DFT results

crystal & functional & remark & result \\
\hline
monolayer GaTe on Ir(110) & r²SCAN+rVV10 & - & work of adhesion W_adh for rigid separation 1.57 J/m²; vertical separation d_z at the interface 2.28 Å; contact work function 4.93 eV; change in E_vac after adding the 2D layer -0.540 eV \\
monolayer InSe/HfTe2 & r²SCAN+rVV10 & - & work of adhesion W_adh for rigid separation 0.264 J/m²; vertical separation d_z at the interface 3.32 Å; contact work function 4.88 eV; change in E_vac after adding the 2D layer 0.0136 eV \\
monolayer MoSi2N4/Nb2CS2 & r²SCAN+rVV10 & - & work of adhesion W_adh for rigid separation 0.330 J/m²; vertical separation d_z at the interface 3.26 Å; contact work function 5.772 eV; change in E_vac after adding the 2D layer -0.365 eV \\
monolayer MoSe2/RhTe2 & r²SCAN+rVV10 & - & work of adhesion W_adh for rigid separation 0.330 J/m²; vertical separation d_z at the interface 3.39 Å; contact work function 5.18 eV; change in E_vac after adding the 2D layer -0.343 eV \\
monolayer PtSe2/Ta2Se & r²SCAN+rVV10 & - & work of adhesion W_adh for rigid separation 0.360 J/m²; vertical separation d_z at the interface 3.235 Å; contact work function 3.775 eV; change in E_vac after adding the 2D layer 0.760 eV \\
monolayer MoSSe (Se side down)/Ru(0001) & r²SCAN+rVV10 & - & work of adhesion W_adh for rigid separation 1.39 J/m²; vertical separation d_z at the interface 2.43 Å; contact work function 5.16 eV; change in E_vac after adding the 2D layer 0.0983 eV \\
monolayer ZrS2/Pb(100) & r²SCAN+rVV10 & - & work of adhesion W_adh for rigid separation 0.479 J/m²; vertical separation d_z at the interface 2.97 Å; contact work function 3.99 eV; change in E_vac after adding the 2D layer 1.28 eV \\
monolayer MoSSe (S side down) on Ag(100) & r²SCAN+rVV10 & - & work of adhesion W_adh for rigid separation 0.801 J/m²; vertical separation d_z at the interface 2.57 Å; contact work function 4.36 eV \\
monolayer PdSe2/Cr(110) & r²SCAN+rVV10 & the sheet didn't stay whole & work of adhesion W_adh for rigid separation 5.043 J/m²; vertical separation d_z at the interface 1.922 Å; contact work function 5.120 eV; change in E_vac after adding the 2D layer 0.163 eV \\
monolayer PdSe2 on Cd(0001) & r²SCAN+rVV10 & - & work of adhesion W_adh for rigid separation 0.509 J/m²; vertical separation d_z at the interface 2.93 Å; contact work function 3.89 eV; change in E_vac after adding the 2D layer 0.493 eV \\
monolayer Bi2Se3 on Ti2CCl2 & r²SCAN+rVV10 & - & work of adhesion W_adh for rigid separation 0.247 J/m²; vertical separation d_z at the interface 3.369 Å; contact work function 4.448 eV; change in E_vac after adding the 2D layer 0.347 eV \\
monolayer GaSe on Al(111) & r²SCAN+rVV10 & - & work of adhesion W_adh for rigid separation 0.310 J/m²; vertical separation d_z at the interface 3.395 Å; contact work function 4.066 eV \\
monolayer SnSe on Ni(111) & r²SCAN+rVV10 & the sheet didn't stay whole & work of adhesion W_adh for rigid separation 1.661 J/m²; vertical separation d_z at the interface 2.224 Å; contact work function 4.982 eV; change in E_vac after adding the 2D layer -0.850 eV \\
monolayer InSe/Mo(111) & r²SCAN+rVV10 & the sheet didn't stay whole & work of adhesion W_adh for rigid separation 4.28 J/m²; vertical separation d_z at the interface 1.29 Å; contact work function 4.12 eV; change in E_vac after adding the 2D layer 1.10 eV \\
monolayer GaSe/Cr(110) & r²SCAN+rVV10 & - & work of adhesion W_adh for rigid separation 1.352 J/m²; vertical separation d_z at the interface 2.293 Å; contact work function 5.037 eV; change in E_vac after adding the 2D layer -0.763 eV \\